Simulation summary

| formula | symmetry | system | theory | lattice thermal conductivity (a) [W/(m K)] | lattice thermal conductivity (b) [W/(m K)] | lattice thermal conductivity (c) [W/(m K)] |
|---|---|---|---|---|---|---|
| InCrO3 | R-3 | at 600 K | r2SCAN+U | 6.6 | 6.6 | 7.1 |
| Zn$_{3}$Al$_{2}$Se$_{6}$ | R3 | T/K = 300 | r2SCAN meta-GGA | 6.4 | 6.4 | 7.0 |